Simulation summary

We ran r²SCAN on LiScTl2 [P4/mmm] and found that its energy above the convex hull is 0.0 meV atom⁻¹, its E_coh is 2.78 eV atom⁻¹, its DOS at EF is 0.45 per eV per atom, its Sommerfeld constant without mass enhancement is 4.28 mJ/(mol K²), its density is 8.72 g/cm3 and its heat of formation with spin-orbit effects included is -0.384 eV atom⁻¹.
We ran r²SCAN on Rh5Ru [Cmmm] and found that its energy above the convex hull is 13 meV atom⁻¹, its E_coh is 5.57 eV atom⁻¹, its DOS at EF is 1.10 per eV per atom, its Sommerfeld constant without mass enhancement is 15.60 mJ/(mol K²) and its density is 12.46 g/cm3.
We ran PBEsol+DMFT on Co2LiZr2 [Immm] and found that its γ is 11.365 mJ/(mol K²).
We ran PBEsol+DMFT on a (100)-oriented surface of Ni3Pt [I4/mmm] (3.6 Å slab) and found that its γ is 177.08 mJ/(mol K²).
We ran r²SCAN on GaSr2Zn2 [C2/m] and found that its energy above the convex hull is 21 meV atom⁻¹, its E_coh is 2.20 eV atom⁻¹, its DOS at EF is 0.55 per eV per atom, its Sommerfeld constant without mass enhancement is 6.50 mJ/(mol K²) and its density is 4.70 g/cm3.
When N2OSr3Zn [P4/mmm] (temperature: 600) is calculated with PET-MAD, anharmonic (SCPH), on a structure that the potential relaxed and DFT didn't, the vibrational entropy at 600 K from SCPH with a machine-learning potential is 306.6 J/(mol K), the dynamical stabilization temperature (SCPH, machine-learned potential) is 0.0 K and the anharmonicity measure σ^A at 600 K without zero-point motion (SCPH, machine-learned potential) is 0.30.
We ran r²SCAN on AlRh2Zn [P4/mmm] and found that its energy above the convex hull is 0.0 meV atom⁻¹, its E_coh is 4.85 eV atom⁻¹, its DOS at EF is 0.26 per eV per atom, its Sommerfeld constant without mass enhancement is 2.44 mJ/(mol K²) and its density is 9.37 g/cm3.
We ran r²SCAN on B4CrHo [Pbam] and found that its energy above the convex hull is 0.0 meV atom⁻¹, its DOS at EF is 0.04 per eV per atom, its Sommerfeld constant without mass enhancement is 0.54 mJ/(mol K²), its density is 7.42 g/cm3 and its M_tot (excl. 4f) is 0.00 μB per formula unit.
We ran r²SCAN+rVV10 on La3Te2S [C2/m] and found that its energy above the convex hull is 24 meV atom⁻¹, its E_coh is 5.49 eV atom⁻¹, its DOS at EF is 0.43 per eV per atom, its Sommerfeld constant without mass enhancement is 6.12 mJ/(mol K²), its density is 6.32 g/cm3 and its heat of formation with spin-orbit effects included is -2.022 eV atom⁻¹.
When FePd8V2 [C2/m] is calculated with r²SCAN, the energy above the convex hull is 34 meV atom⁻¹, the E_coh is 4.47 eV atom⁻¹, the DOS at EF is 0.79 per eV per atom, the Sommerfeld constant without mass enhancement is 20.5 mJ/(mol K²) and the density is 10.49 g/cm3.
When Ga2Sc6Sn [Immm] is calculated with r²SCAN, the energy above the convex hull is 42 meV atom⁻¹, the E_coh is 4.22 eV atom⁻¹, the DOS at EF is 0.84 per eV per atom, the Sommerfeld constant without mass enhancement is 17.82 mJ/(mol K²), the density is 4.40 g/cm3 and the heat of formation with spin-orbit effects included is -0.544 eV atom⁻¹.
When CrCuS4V [Imma] is calculated with r²SCAN, the energy above the convex hull is 4 meV atom⁻¹, the E_coh is 4.36 eV atom⁻¹, the DOS at EF is 0.33 per eV per atom, the Sommerfeld constant without mass enhancement is 5.46 mJ/(mol K²) and the density is 4.10 g/cm3.
We ran PET-MAD, harmonic, on a structure that the potential relaxed and DFT didn't on InN5SiZr2 [C2/c] and found that its upper edge divided by lower edge of the lowest-frequency gap in the phonon spectrum computed with a machine-learning force field (1 without a gap) is 1.02, its EZP (ML potential) is 76.9 meV atom⁻¹ and its vibrational contribution to the entropy at T = 298 K (ML potential) is 154.8 J/(mol K).
When NiO2Pd [R-3m] is calculated with PBEsol+DMFT, the γ is 26.472 mJ/(mol K²).
We ran r²SCAN on bulk FeGa3 and found that its relative volume change upon formation from the pure elements is -10.4 %, its heat of formation (ΔH_form) is -39.76 kJ/mol, its energy relative to the lowest-energy decomposition products is -15.2 kJ/mol, its E is 187 GPa, its inverse volume compressibility is 118 GPa and its shear modulus G is 76 GPa.
We ran r²SCAN on Ca5SnZn2 [I4/mcm] and found that its energy above the convex hull is 8 meV atom⁻¹, its E_coh is 2.48 eV atom⁻¹, its DOS at EF is 0.72 per eV per atom, its Sommerfeld constant without mass enhancement is 13.52 mJ/(mol K²), its density is 3.12 g/cm3 and its heat of formation with spin-orbit effects included is -0.407 eV atom⁻¹.
When CoSc3O6 [R-3] is calculated with r²SCAN, harmonic, at constant volume, the constant-volume heat capacity at 298 K (r2SCAN, harmonic approximation) is 183 J/(mol K).
We ran r²SCAN on FeCo7Rh2 [P-1] and found that its energy above the convex hull is 60 meV atom⁻¹, its E_coh is 4.86 eV atom⁻¹, its DOS at EF is 0.72 per eV per atom, its Sommerfeld constant without mass enhancement is 17.0 mJ/(mol K²) and its density is 9.52 g/cm3.
We ran r²SCAN on Cu2RhS2Se [C2/m] and found that its energy above the convex hull is 109 meV atom⁻¹, its E_coh is 3.92 eV atom⁻¹, its DOS at EF is 0.59 per eV per atom, its Sommerfeld constant without mass enhancement is 8.40 mJ/(mol K²) and its density is 5.75 g/cm3.
We ran r²SCAN on NaSSe3V2 [Pm] and found that its energy above the convex hull is 14 meV atom⁻¹, its E_coh is 4.07 eV atom⁻¹, its DOS at EF is 0.11 per eV per atom, its Sommerfeld constant without mass enhancement is 1.75 mJ/(mol K²) and its density is 4.19 g/cm3.
We ran r²SCAN+U+rVV10 on Mn2AuI8 [C2/m] and found that its energy above the convex hull is 115 meV atom⁻¹, its DOS at EF is 0.20 per eV per atom, its Sommerfeld constant without mass enhancement is 5.1 mJ/(mol K²), its density is 5.16 g/cm3 and its heat of formation with spin-orbit effects included is -0.359 eV atom⁻¹.
When GaV3 [P4/mmm] is calculated with r²SCAN, the energy above the convex hull is 45 meV atom⁻¹, the E_coh is 4.45 eV atom⁻¹, the DOS at EF is 0.55 per eV per atom, the Sommerfeld constant without mass enhancement is 5.20 mJ/(mol K²) and the density is 6.69 g/cm3. Experiment gives GaV3 (A15, Pm-3n) a Sommerfeld coefficient of 96 mJ/(mol K²). Experiment gives GaV3 (Pm-3n) a density of 6.64 g/cm³ (x-ray lattice parameters).
When Ni8ZnSi2 [Immm] is calculated with r²SCAN, the energy above the convex hull is 48 meV atom⁻¹, the E_coh is 4.68 eV atom⁻¹, the DOS at EF is 0.55 per eV per atom, the Sommerfeld constant without mass enhancement is 14.2 mJ/(mol K²) and the density is 8.13 g/cm3.
When non-crystalline GeSbS (atomic ratio Ge:Sb:S = 44:20:36) is calculated with r²SCAN+rVV10 (remark: a learned potential made the glass), the phonon entropy Sph (T = 300 K) is 4.32 k_B per atom and the ZPE is 32.3 meV atom⁻¹.